{"compound": "orthorhombic S1 Se2 Te1 Zn4", "space_group": "Pmm2", "system": "under +1.2% shear between [100] and [010]", "method": "Stillinger-Weber (force field)", "frequency of the lowest Γ-point optical mode (negative values denote imaginary frequencies) [cm^-1]": 68.86}
{"compound": "orthorhombic Ga1 Ta1 V1", "space_group": "Imma", "system": "-1% biaxial strain parallel to (100)", "method": "r2SCAN", "frequency of the lowest Γ-point optical mode (negative values denote imaginary frequencies) [cm^-1]": 118.2}
{"compound": "TiSi2-type TiGe2", "method": "PET-OMat-S (machine-learned potential)", "frequency of the lowest Γ-point optical mode (negative values denote imaginary frequencies) [cm^-1]": 95.06}
{"compound": "orthorhombic Pb1 Se2 Zn1", "space_group": "Pmn21", "method": "PBEsol", "frequency of the lowest Γ-point optical mode (negative values denote imaginary frequencies) [cm^-1]": 27.31, "average ε∞": 10.04, "direction-averaged lattice contribution to the thermal conductivity at 300 K [W/(m·K)]": 1.190, "isotropic average of the lattice thermal conductivity tensor at 300 K in the absence of isotopic disorder [W/(m·K)]": 1.203, "direction-averaged n(0)": 3.168}
{"compound": "orthorhombic Al2 Au5 Zn1", "space_group": "Cmmm", "method": "SevenNet-l3i5 (machine-learned potential)", "remark": "doubtful: it relaxed to a cell whose proportions differ from the given one's by over 8%", "frequency of the lowest Γ-point optical mode (negative values denote imaginary frequencies) [cm^-1]": -35.12}
{"compound": "MgO2", "space_group": "Pa-3", "system": "+3% uniaxial strain along [001]", "method": "WC", "frequency of the lowest Γ-point optical mode (negative values denote imaginary frequencies) [cm^-1]": 206.8}
{"compound": "monoclinic Pb5 Sr1 Te6", "space_group": "C2/m", "system": "external pressure of 1.5 GPa", "method": "PET-OMAD-S (machine-learned potential)", "frequency of the lowest Γ-point optical mode (negative values denote imaginary frequencies) [cm^-1]": 27.78}
{"compound": "hcp Co", "space_group": "P63/mmc", "system": "+4.5% shear strain between [1-100] and [0001]", "method": "r2SCAN", "remark": "doubtful: the cells may differ in a second way, such as a distortion that only some of them made, so their differences needn't come from the stated change", "frequency of the lowest Γ-point optical mode (negative values denote imaginary frequencies) [cm^-1]": 144.7}
{"compound": "Cu3PSe4", "space_group": "I-42m", "method": "PBEsol", "frequency of the lowest Γ-point optical mode (negative values denote imaginary frequencies) [cm^-1]": 51.39}
{"compound": "monoclinic Ag1 As1 Cl6 Li1", "space_group": "C2", "method": "PBEsol", "frequency of the lowest Γ-point optical mode (negative values denote imaginary frequencies) [cm^-1]": 46.98}
{"compound": "monoclinic Li2 S1 Te3 Tl2", "space_group": "C2", "system": "(001) plane strained biaxially by +1%, remaining dimensions unchanged", "method": "MACE-MPA-0 (machine-learned potential)", "frequency of the lowest Γ-point optical mode (negative values denote imaginary frequencies) [cm^-1]": 35.00}
{"compound": "In3GaN2As2", "space_group": "Cmm2", "method": "PET-OMat-S (machine-learned potential)", "frequency of the lowest Γ-point optical mode (negative values denote imaginary frequencies) [cm^-1]": 63.85}